{"formula": "Ti4MoSi3", "sg": "Cmmm", "xc": "PBEsol+DMFT", "largest persistent d-electron local moment in the paramagnet [Bohr magnetons]": 0.180, "max. instantaneous d moment [Bohr magnetons]": 1.684, "QP mass enhancement": 1.176}
{"formula": "palladium lithium silver oxide Pd3LiAg2O6", "sg": "P2/m", "xc": "PBEsol+DMFT", "largest persistent d-electron local moment in the paramagnet [Bohr magnetons]": 0.012, "max. instantaneous d moment [Bohr magnetons]": 0.858, "QP mass enhancement": 1.019}
{"formula": "yttrium copper oxide Y2Cu2O5", "sg": "P42/m", "xc": "PBEsol+DMFT", "largest persistent d-electron local moment in the paramagnet [Bohr magnetons]": 0.776, "max. instantaneous d moment [Bohr magnetons]": 0.918}
{"formula": "strontium manganese oxide Sr2MnO3", "sg": "Immm", "xc": "PBEsol+DMFT", "largest persistent d-electron local moment in the paramagnet [Bohr magnetons]": 4.571, "max. instantaneous d moment [Bohr magnetons]": 4.615}
{"formula": "nickel niobium oxide NiNbO4", "sg": "C2/m", "case": "(001) surface plane, 6.1 Å film", "xc": "PBEsol+DMFT", "largest persistent d-electron local moment in the paramagnet [Bohr magnetons]": 1.087, "max. instantaneous d moment [Bohr magnetons]": 1.443, "QP mass enhancement": 2.284}
{"formula": "delafossite copper aluminum oxide", "sg": "R-3m", "case": "-3% biaxial strain in the (11-20) plane", "xc": "PBEsol+DMFT", "largest persistent d-electron local moment in the paramagnet [Bohr magnetons]": 0.000, "max. instantaneous d moment [Bohr magnetons]": 0.383}
{"formula": "zirconium chromium nitride Zr2CrN3", "sg": "Immm", "case": "(010) surface plane, 9.0 Å film", "xc": "PBEsol+DMFT", "largest persistent d-electron local moment in the paramagnet [Bohr magnetons]": 3.688, "max. instantaneous d moment [Bohr magnetons]": 3.815}
{"formula": "CrCu5 intermetallic", "sg": "P4/mmm", "xc": "PBEsol+DMFT", "remark": "not the ground state", "largest persistent d-electron local moment in the paramagnet [Bohr magnetons]": 0.862, "max. instantaneous d moment [Bohr magnetons]": 2.295, "QP mass enhancement": 1.493}
{"formula": "CoRh2In", "sg": "Fm-3m", "xc": "PBEsol+DMFT", "largest persistent d-electron local moment in the paramagnet [Bohr magnetons]": 1.961, "max. instantaneous d moment [Bohr magnetons]": 2.063}
{"formula": "Pt6NiBi intermetallic", "sg": "P4/mmm", "xc": "PBEsol+DMFT", "largest persistent d-electron local moment in the paramagnet [Bohr magnetons]": 0.777, "max. instantaneous d moment [Bohr magnetons]": 1.037}
{"formula": "Co3Pd2 intermetallic", "sg": "P-3m1", "xc": "PBEsol+DMFT", "largest persistent d-electron local moment in the paramagnet [Bohr magnetons]": 1.233, "max. instantaneous d moment [Bohr magnetons]": 1.775, "QP mass enhancement": 2.445}
{"formula": "FeNi4Zn3 intermetallic", "sg": "P4/mmm", "xc": "PBEsol+DMFT", "largest persistent d-electron local moment in the paramagnet [Bohr magnetons]": 2.299, "max. instantaneous d moment [Bohr magnetons]": 2.616}
{"formula": "scandium nickel silicide ScNi2Si3", "sg": "I4/mmm", "xc": "PBEsol+DMFT", "largest persistent d-electron local moment in the paramagnet [Bohr magnetons]": 0.084, "max. instantaneous d moment [Bohr magnetons]": 0.986, "QP mass enhancement": 1.100}
{"formula": "Ti2IrCo2PtAl2", "sg": "P-4m2", "case": "V_{Ir}^0 defect, 32-atom cell", "xc": "PBEsol+DMFT", "largest persistent d-electron local moment in the paramagnet [Bohr magnetons]": 0.876, "max. instantaneous d moment [Bohr magnetons]": 1.567}
{"formula": "Ca2ReNi2 intermetallic", "sg": "C2/m", "xc": "PBEsol+DMFT", "largest persistent d-electron local moment in the paramagnet [Bohr magnetons]": 0.087, "max. instantaneous d moment [Bohr magnetons]": 1.001, "QP mass enhancement": 1.171}
{"formula": "TiCuSiP", "sg": "P4/nmm", "xc": "PBEsol+DMFT", "largest persistent d-electron local moment in the paramagnet [Bohr magnetons]": 0.000, "max. instantaneous d moment [Bohr magnetons]": 1.616, "QP mass enhancement": 1.088}
{"formula": "RhAgCuAl5 intermetallic", "sg": "P3m1", "xc": "PBEsol+DMFT", "largest persistent d-electron local moment in the paramagnet [Bohr magnetons]": 0.000, "max. instantaneous d moment [Bohr magnetons]": 1.067, "QP mass enhancement": 1.008}
{"formula": "manganese nickel antimonide MnNi6Sb", "sg": "P-6m2", "case": "Mg_{Mn} defect, 25% Mg", "xc": "PBEsol+DMFT", "remark": "not the ground state", "largest persistent d-electron local moment in the paramagnet [Bohr magnetons]": 3.648, "max. instantaneous d moment [Bohr magnetons]": 3.785}
{"formula": "ilmenite-type lithium niobate", "xc": "PBEsol+DMFT", "largest persistent d-electron local moment in the paramagnet [Bohr magnetons]": 0.000, "max. instantaneous d moment [Bohr magnetons]": 1.366}
{"formula": "rubidium cobalt sulfide RbCoS2", "sg": "R-3m", "xc": "PBEsol+DMFT", "largest persistent d-electron local moment in the paramagnet [Bohr magnetons]": 0.000, "max. instantaneous d moment [Bohr magnetons]": 1.275}
{"formula": "scandium nickel arsenide Sc2NiAs", "case": "(010) surface slab, about 9 Å thick (on the ordered crystal's own axes)", "xc": "PBEsol+DMFT", "largest persistent d-electron local moment in the paramagnet [Bohr magnetons]": 0.090, "max. instantaneous d moment [Bohr magnetons]": 1.020, "QP mass enhancement": 1.068}
{"formula": "IrRhPt10 intermetallic", "sg": "I4/mmm", "xc": "PBEsol+DMFT", "largest persistent d-electron local moment in the paramagnet [Bohr magnetons]": 0.223, "max. instantaneous d moment [Bohr magnetons]": 1.300, "QP mass enhancement": 1.032}
{"formula": "Mn3Ni intermetallic", "sg": "P-4m2", "case": "on the lattice of Mn3Rh", "xc": "PBEsol+DMFT", "largest persistent d-electron local moment in the paramagnet [Bohr magnetons]": 2.483, "max. instantaneous d moment [Bohr magnetons]": 3.008}
{"formula": "barium lanthanum ruthenium oxide Ba2LaRuO6", "sg": "R-3", "case": "-0.8% uniaxial strain along [1-100]", "xc": "PBEsol+DMFT", "largest persistent d-electron local moment in the paramagnet [Bohr magnetons]": 2.383, "max. instantaneous d moment [Bohr magnetons]": 2.697}
{"formula": "V5Te4", "sg": "I4/m", "case": "+1.5% shear strain between [001] and [110]", "xc": "PBEsol+DMFT", "largest persistent d-electron local moment in the paramagnet [Bohr magnetons]": 0.518, "max. instantaneous d moment [Bohr magnetons]": 1.942, "QP mass enhancement": 1.715}
{"formula": "paramontroseite VO2", "sg": "Pnma", "case": "-0.8% biaxial strain in the (010) plane", "xc": "PBEsol+DMFT", "largest persistent d-electron local moment in the paramagnet [Bohr magnetons]": 0.682, "max. instantaneous d moment [Bohr magnetons]": 1.584, "QP mass enhancement": 2.059}
{"formula": "Cu8Co intermetallic", "sg": "I4/mmm", "xc": "PBEsol+DMFT", "largest persistent d-electron local moment in the paramagnet [Bohr magnetons]": 1.250, "max. instantaneous d moment [Bohr magnetons]": 1.678, "QP mass enhancement": 3.130}
{"formula": "Ti3FeS6", "sg": "P-31c", "xc": "PBEsol+DMFT", "largest persistent d-electron local moment in the paramagnet [Bohr magnetons]": 3.008, "max. instantaneous d moment [Bohr magnetons]": 3.141}
{"formula": "barium manganese tungsten oxide BaMnWO6", "sg": "P312", "xc": "PBEsol+DMFT", "largest persistent d-electron local moment in the paramagnet [Bohr magnetons]": 2.955, "max. instantaneous d moment [Bohr magnetons]": 3.157}
{"formula": "vanadium disulfide", "sg": "R3m", "xc": "PBEsol+DMFT", "largest persistent d-electron local moment in the paramagnet [Bohr magnetons]": 0.443, "max. instantaneous d moment [Bohr magnetons]": 1.822, "QP mass enhancement": 1.400}
{"formula": "zirconium palladium arsenide ZrPd7As2", "sg": "Fmmm", "xc": "PBEsol+DMFT", "largest persistent d-electron local moment in the paramagnet [Bohr magnetons]": 0.028, "max. instantaneous d moment [Bohr magnetons]": 0.760}
{"formula": "filled skutterudite CaFe4Sb12", "case": "Si_{Sb} defect, 1 in 24", "xc": "PBEsol+DMFT", "largest persistent d-electron local moment in the paramagnet [Bohr magnetons]": 0.832, "max. instantaneous d moment [Bohr magnetons]": 1.815}